Computed values

Li3In4N4 [#160]
functional: r2SCAN
net magnetic moment: 0.00 μB per formula unit

Cu2ZrGa [#225]
functional: r2SCAN
total moment μ_tot: 0.00 μB per formula unit

SrCa2C3S [#4]
functional: r2SCAN
net moment per formula unit: 0.00 μB

UNiSb2 [#129]
functional: r2SCAN
remark: not the ground state
total magnetic moment: 2.21 μB per formula unit

Fe5MnCoNi5 [#8]
functional: PBEsol
remark: another spin order may be lower
magnetic moment: 19.75 μB per formula unit

RaCdSnTe4 [#82]
functional: r2SCAN
magnetic moment per formula unit: 0.00 μB

AuAl5Po8 [P-42m]
functional: r²SCAN+rVV10
total magnetic moment: 0.00 μB/formula unit

HfVSe4 [#10]
functional: PBE+D3(BJ)
total magnetic moment: 1.14 μB/formula unit

Fe4Co8Al3P [#166]
functional: r2SCAN
net moment: 22.00 μB/formula unit

Al32BiSb15P16 [I-4]
functional: HSEsol
magnetic moment: 0.00 μB/formula unit

Na2PuO3 [C2/c]
functional: r2SCAN
total spin moment per formula unit: 4.00 μB

Fe6NiPt [#123]
functional: LDA
remark: another spin order may be lower
magnetic moment: 16.77 μB/formula unit

BrF [#62]
functional: r²SCAN+rVV10
total magnetic moment: 0.00 μB per formula unit

LiBaBr3 [#167]
functional: r²SCAN+rVV10
magnetic moment: 0.00 μB per formula unit

wurtzite MgSe
functional: r2SCAN
magnetic moment: 0.00 μB/formula unit

CoAu6Si [#123]
functional: r2SCAN
total spin moment: 0.00 μB/formula unit